| Crystal | Space group | Theory | Remark | Result |
|---|---|---|---|---|
| Ag3ClI2 | Imm2 | PBEsol | - | volume of the conventional unit cell (Z = 2) 367.3 Å³; volume per atom 30.61 Å³ |
| MgFeSi2O6 | C2/c | r2SCAN+U | - | unit cell volume (40 atoms) 444.4 Å³ |
| tetragonal rutile SnO2 | - | PET-MAD-S 1.6 (machine-learned potential) | - | conventional cell volume 72.50 Å³; number of formula units Z 2; volume per atom 12.08 Å³ |
| Ni2CuAl3 | P2/m | r2SCAN | - | unit cell volume (Z = 1) 72.49 Å³ |
| K2AgF5 | P4/mmm | r2SCAN | - | cell volume V 142.4 Å³; number of atoms in the cell 8 |
| B4PBiSb2 | R3m | N12 | - | conventional cell volume (hexagonal axes, Z = 3) 400.1 Å³ |
| NbW3MoC5 | P3m1 | PET-OMat-S (machine-learned potential) | - | unit-cell volume (10 atoms) 107.6 Å³ |
| In3AlAs2Sb2 | P-4m2 | MACE-MPA-0 (machine-learned potential) | - | unit cell volume 246.9 Å³; number of formula units Z 1 |
| Pt2WO4 | C2/c | r2SCAN | - | volume of the unit cell (Z = 4) 349.2 Å³ |
| TiNi3Al2 | P-3m1 | r2SCAN | - | unit cell volume 147.1 Å³; number of atoms in the cell 12 |
| CsKIn3 | I4/mmm | LDA+SOC | - | volume of the unit cell 702.7 Å³; number of formula units Z 4 |
| β-quartz GeO2 | P6222 | PBEsol | - | cell volume 147.8 Å³; number of atoms in the cell 9 |
| MgTi8O6 | P2/m | r2SCAN | - | volume of the conventional unit cell (15 atoms) 182.1 Å³ |
| Ga2Al3PSb3As | C2 | PBEsol | doubtful: it relaxed to a cell whose proportions differ from the given one's by over 8% | cell volume V 1032 Å³; number of formula units Z 4 |
| Ti3V3Pt2 | R32 | HSE03 | - | cell volume (hexagonal axes) 349.4 Å³; number of atoms in the cell 24 |
| In4AsSe3 | I4/mmm | r2SCAN+rVV10 | - | cell volume (Z = 2) 384.3 Å³ |
| TaPtNi2 | P4/mmm | HSE06 | - | unit cell volume (Z = 1) 53.04 Å³ |
| ferroelectric LiNbO3 | R3c | SCAN | - | cell volume (hexagonal axes) 321.6 Å³; number of atoms in the cell 30; volume per atom 10.72 Å³ |
| HgZnSnO4 | P4122 | r2SCAN | - | unit cell volume 367.9 Å³; number of formula units Z 4 |
| Na2YS2 | P-3m1 | r2SCAN | - | cell volume 266.7 Å³; number of formula units Z 2 |
| Nb8Ni2GaSi | P422 | PBEsol | - | volume of the unit cell 189.2 Å³; number of formula units Z 1 |
| CsCdSb | P63/mmc | r2SCAN+rVV10 | - | unit cell volume (Z = 2) 238.1 Å³ |
| SbAsO4 | P21/m | r2SCAN+D3(BJ) | - | conventional cell volume 175.5 Å³; number of formula units Z 2; volume per atom 14.63 Å³ |
| CaLaIr4AsP3 | Imm2 | PBEsol | - | volume of the unit cell (40 atoms) 704.9 Å³; volume per atom 17.62 Å³ |